First-principles data

Crystal	Space group	Theory	Result
ReLa₄Si₅O₁₈	P1, #1	r2SCAN	conventional cell volume (28 atoms) 417.8 Å³
rubidium zirconium fluoride Rb₂ZrF₆	P3̄m1, #164	r2SCAN	conventional cell volume (Z = 1) 154.9 Å³
In₃Al₃Sb₄As₂	P3m1, #156	PET-OMat-S (machine-learned potential)	conventional cell volume 371.5 Å³; number of atoms in the cell 12
Be₂Li₂PSb	P4mm, #99	r2SCAN	conventional cell volume 93.15 Å³; number of formula units Z 1
MgZn5Te6	P3m1	optB86b-vdW	conventional cell volume (Z = 1) 355.0 Å³; volume per atom 29.58 Å³
WOs₃ intermetallic	Pmmn, #59	r2SCAN	conventional cell volume 115.7 Å³; number of formula units Z 2
V3W3Ge2	R32	r2SCAN	conventional cell volume (hexagonal axes) 340.7 Å³; number of atoms in the cell 24; volume per atom 14.20 Å³
Sr₃OS₂	P3̄m1, #164	mBEEF	conventional cell volume (6 atoms) 145.5 Å³; volume per atom 24.25 Å³
scandium indium gallium nitride ScInGaN₃	I4mm, #107	PBE	conventional cell volume (12 atoms) 138.7 Å³; volume per atom 11.56 Å³
Rb₄GeP₄S₁₂	C2/c, #15	r2SCAN0	conventional cell volume 2386 Å³; number of atoms in the cell 84
GaCd₇Si₇BAs₁₂P₄	P1, #1	B3LYP	conventional cell volume (Z = 1) 750.1 Å³; volume per atom 23.44 Å³
Au₂NiIn intermetallic	I4̄m2, #119	PBEsol	conventional cell volume 128.7 Å³; number of atoms in the cell 8
Ba2CaMgCd2P2As2	Cm	PBEsol	conventional cell volume 508.8 Å³; number of atoms in the cell 20
HfOS	P2₁3, #198	r2SCAN	conventional cell volume 183.4 Å³; number of formula units Z 4; volume per atom 15.28 Å³
lithium gadolinium iodide Li₃GdI₆	C2/m, #12	r2SCAN	conventional cell volume 696.6 Å³; number of atoms in the cell 20; volume per atom 34.83 Å³
chalcopyrite BeCN₂	I4̄2d, #122	PBE	conventional cell volume (16 atoms) 99.04 Å³
CsRb3Cd4Cl12	Pm	r2SCAN+rVV10	conventional cell volume (20 atoms) 543.6 Å³
potassium niobium chloride K₂Nb₃Cl₉	C2/m, #12	HSE06	conventional cell volume 1521 Å³; number of formula units Z 4
Ag₂Au₈Al intermetallic	C2/m, #12	r2SCAN	conventional cell volume (22 atoms) 378.6 Å³
yttrium tantalum nitride Y₄TaN₅	I4, #79	PET-OMat-S (machine-learned potential)	conventional cell volume (Z = 2) 275.6 Å³
Bi2O2Se	I4/mmm	MACE-MPA-0+D3(BJ) (machine-learned potential)	conventional cell volume 184.7 Å³; number of formula units Z 2
francium cobalt selenide FrCo₅Se₈	C2/m, #12	r2SCAN	conventional cell volume (Z = 2) 547.4 Å³
CoNiCu2	P3m1	MACE-MPA-0 (machine-learned potential)	conventional cell volume (4 atoms) 45.82 Å³
nickel tin arsenide Ni₂SnAs	Pmmn, #59	PBEsol	conventional cell volume 121.4 Å³; number of formula units Z 2